DFT results

Task: estimate the band alignment in G0W0 (on r2SCAN's bands) result for a (10-14)-oriented BaSiB2O6 surface in R-3, rhombohedral.
Answer: ionisation energy of the most stable surface (G₀W₀) 8.71 eV and G0W0 electron affinity of the most stable surface 0.63 eV